Computed values

Crystal & Symmetry & System & Theory & Remark & Result \\
\hline
Mg₂CaLi₄Si₂N₆ & P1̄ & - & DFT (r2SCAN) & - & density 2.69 g/cm³; cohesive energy 4.39 eV/atom \\
La₀.₇₆₂Y₀.₂₃₈OF & P4/nmm & random alloy & hybrid DFT (HSE06) & - & gaps to the conduction edge at other points (near k = (0.37, 0.37, 0)) 6.43 eV; gaps to the conduction edge at other points (near k = (0.35, 0.35, 0.5)) 6.45 eV; gaps to the conduction edge at other points (near k = (0.43, 0.43, 0.5)) 6.48 eV; gaps to the conduction edge at other points (Γ) 6.56 eV; gaps to the conduction edge at other points (near k = (0, 0, 0.17)) 6.60 eV; gaps to the conduction edge at other points (near k = (0.42, 0, 0)) 6.66 eV \\
AlAg₂BSe₄ & I4̄ & holes & r²SCAN with spin–orbit coupling & - & highest power factor over relaxation time (300 K) 26 ×10¹⁰ W/(m K² s); highest power factor over relaxation time (600 K) 51 ×10¹⁰ W/(m K² s); highest power factor over relaxation time (900 K) 61 ×10¹⁰ W/(m K² s) \\
CuBa₂Cl₆ & P2₁/c & - & r²SCAN+U+rVV10 & - & mean Bader basin volume (Ba) 25.6 Å³; mean Bader basin volume (Cu) 10.9 Å³; mean Bader basin volume (Cl) 30.3 Å³ \\
Ta12WO33 & C2 & (10-1) surface & r²SCAN+rVV10 & - & surface ionization energy 5.59 eV \\
CrK₂Cl₃F & Immm & - & r²SCAN+U & - & field gradient Vzz (K) 0.75 ×10²¹ V/m²; field gradient's asymmetry (K) 0.14; quadrupole coupling size (K) 1.10 MHz; highest NQR line (K) 0.550 MHz; field gradient Vzz (Cr) 8.57 ×10²¹ V/m²; field gradient's asymmetry (Cr) 0.01 \\
amorphous Ge32As28Se40 & - & - & r²SCAN with HSE06's shift & a learned potential made the glass; this method failed a lab check: Tauc gap, between like materials & calculated Tauc gap 1.112 eV \\
CuFeMg₄La₂ & Amm2 & - & DFT (r2SCAN) & - & site moments (Fe) 2.64 μB \\